crystal	symmetry	method	lowest magnon velocity [km s⁻¹]
FeLi$_2$O$_3$	C2/m	r2SCAN	6.1